Calculated properties

[r²SCAN] Li₄Au (space group I4/m): atomic volume = 16.0 Å³/atom